{"compound": "Al1 B1 N2", "space_group": "Pm", "system": "-0.75% equibiaxial strain in (100)", "method": "r2SCAN+rVV10", "volume [Å³ per atom]": 9}
{"compound": "Cr8 Hf1 Ta3", "space_group": "P-4m2", "method": "DFT (PBEsol)", "volume [Å³ per atom]": 14}